Simulation summary

Within DFT-HSE06, HfTi2SnS8 (P3m1, trigonal) (remark: doubtful: it includes the strain energy of another functional's geometry) is found to have a formation energy per atom of -1.23 eV/atom.

Within DFT-r2SCAN, MgCoGa (Pmmm, orthorhombic) is found to have a real part of the dielectric constant at a wavelength of 633 nm of -3.5 and an optical dielectric constant (imaginary part, 633 nm) of 19.

Within DFT-HSE06, Sr2NiSi3 (Pmm2, orthorhombic) is found to have a mean density of states in a window of roughly ±0.4 eV centred on EF of 0.295 states/eV per atom.

Within AM05, HfMn2Hg3 (P4/mmm) is found to have a magnetic moment of 0.00 Bohr magnetons per atom.

A two-dimensional structure of Ti2PSe2 (bilayer, parallel stacking, Se over Se) was studied in rVV10, where its mean density of states in a window of roughly ±0.2 eV centred on EF equals 0.422 states/eV per atom and its bilayer E_bind per unit area equals 0.353 J/m2.

SrZnSi2N4 (I-4, tetragonal) (in the CaZnSi2N4 lattice) was studied in G0W0+BSE, where its 589 nm refractive index with excitonic contributions included equals 2.276.

C12H32Cl2CuN4O8 (P-1) was studied in r2SCAN+rVV10, where its distance to the convex hull equals 435 meV atom⁻¹, its cohesive energy (E_coh) equals 3.87 eV/atom and its ρ equals 1.64 g/cc.

Y2Mg3Zn2 (C2/m, monoclinic) was studied in DFT-r2SCAN, where its ⟨q_Bader⟩(Y) equals 1.44 e, its ⟨q_Bader⟩(Mg) equals 0.65 e and its ⟨q_Bader⟩(Zn) equals -2.41 e.

The neutral cesium vacancy in CsAsH2 (Cm, monoclinic) (periodic cell with 48 atoms) was studied in DFT-PBEsol (remark: doubtful: the moment doesn't fit the electron count, so bands are partly filled on this k-mesh), where its net magnetic moment of the simulation cell (spin only) equals 0.749 Bohr magnetons and its maximum site-projected spin moment equals 0.012 Bohr magnetons.

Within DFT-r2SCAN, Ca2NiCu (P2_1/m, monoclinic) is found to have a real part of the dielectric constant at a wavelength of 633 nm of -3.8 and an optical dielectric constant (imaginary part, 633 nm) of 14.

Within DFT-r2SCAN, TaVGeC (P-6m2) is found to have a stiffness coefficient c11 of 304 GPa, a stiffness coefficient c12 of 136 GPa, a stiffness coefficient c13 of 168 GPa, a stiffness coefficient c33 of 302 GPa and a stiffness coefficient c44 of 169 GPa.

ordered AlSb0.5P0.5 (I-42d, tetragonal) (at a temperature of 300 K) was studied in r2SCAN+rVV10, where its percentage ratio of third-order to harmonic forces under classical thermal sampling equals 17, its percent of heat-carrying phonon scattering due to four-phonon processes equals 7 and its wave-like tunneling share of κL in percent equals 0.00.